First-principles data

Q: What does r²SCAN give for Sc2PdAl (space group P4/mmm)?
A: The cell volume (4 atoms) is 74.32 Å³.

Q: What does SevenNet-0+D3(BJ) (machine-learned potential) give for 1T-HfS2 (space group #164)?
A: The unit-cell volume is 64.30 Å³ and the number of atoms in the cell is 3.

Task: estimate the EAM (force field) result for Pt5Cu3 (space group R-3m).
Answer: cell volume (hexagonal axes, Z = 3) 321.1 Å³

Q: What does PBE give for Ga2AlSb3 (space group #44)?
A: The cell volume (12 atoms) is 359.4 Å³.

Task: estimate the r2SCAN+D3(BJ) result for In3GaTeSe2S (space group #6).
Answer: unit cell volume 233.3 Å³ and number of formula units Z 1

Q: What does r²SCAN give for CuAl3P2S2 (space group #115)?
A: The conventional cell volume (Z = 1) is 155.5 Å³.

Task: estimate the r²SCAN result for Gd2LuFeO6 (space group #14).
Answer: unit cell volume (Z = 2) 252.6 Å³

Task: estimate the r²SCAN result for Ba4Zn3Al (space group #25).
Answer: unit cell volume (Z = 1) 282.3 Å³